DFT results

## Sc2AlGaN4 (P4/mmm, no. 123), 1 + 1 superlattice
mBJ results
electron band mass: 0.35 m_0

## alpha-Ti (P63/mmc), -3.6% biaxial strain in the (0001) plane
GFN1-xTB (tight binding) results
lowest optical phonon frequency at Γ (imaginary shown as negative): 145.7 cm^-1

## NiGeO3 (R3c, no. 161)
r²SCAN+U results
magnetic moment per atom: 0.00 μB/atom

## CdZnCl4 (P2/m, no. 10), 2D sheet, 1 layer
PBE+D3(BJ) results
cleaving energy: 0.19 J m-2

## CaYAl2Si2 (P-6m2, no. 187)
linear response in r²SCAN results
λ: 0.54

## Cu3TaS4 (I-42m)
PET-MAD-S 1.6 (machine-learned potential) results
elastic modulus C44: 26.13 GPa
Voigt-Reuss-Hill Poisson ratio ν_VRH: 0.387
longitudinal sound velocity vl (polycrystalline): 4.432 km s⁻¹
polycrystalline transverse sound velocity: 1.900 km s⁻¹
Debye temperature ΘD from the average sound velocity: 241.1 K

## ErNiBi (F-43m)
DFT (LDA) results
atomic volume: 20.5 Å³ per atom

## K4NaMn6Sb6 (I4/mmm, no. 139)
DFT-PBE results
max. atomic moment: 3.86 μB
μ0M: 0.00 T
absolute value of the spin polarization at EF: 0.0 %
min(E_non-FM) − EFM: -298 meV per magnetic atom

## Ge2Si (Fm-3m, no. 225)
DFT-PBEsol results
atomic volume: 19.1 Å³ per atom

## Tl2AgNiF5 (P4/mmm, no. 123)
r²SCAN+U results
ρ: 7.59 g/cm³
E_hull (compound itself excluded from the hull): 35 meV/atom

## SnMoO4 (Cc, no. 9)
DFT-HSE06 results
calculated bandgap energy: 1.68 eV

## BaHf(PO4)2 (P-3m1, no. 164)
DFT-r2SCAN results
magnetic moment per atom: 0.00 μB/atom